Ag2Au9Ga4 [No. 164] / r²SCAN / mean Bader basin volume V_Bader of Ag 17.6 Å3 / mean Bader basin volume V_Bader of Au 20.3 Å3 / mean Bader basin volume V_Bader of Ga 13.2 Å3
AgBa8Ni2 [No. 12] / r²SCAN / mean Bader basin volume V_Bader of Ba 50.3 Å3 / mean Bader basin volume V_Bader of Ni 40.7 Å3 / mean Bader basin volume V_Bader of Ag 57.0 Å3
NaBiF6 (sodium hexafluorobismuthate) [No. 148] / r²SCAN / mean Bader basin volume V_Bader of Na 8.2 Å3 / mean Bader basin volume V_Bader of Bi 11.6 Å3 / mean Bader basin volume V_Bader of F 17.3 Å3
CrIn2S4 [No. 74] / r²SCAN / mean Bader basin volume V_Bader of In 17.6 Å3 / mean Bader basin volume V_Bader of Cr 11.2 Å3 / mean Bader basin volume V_Bader of S 26.6 Å3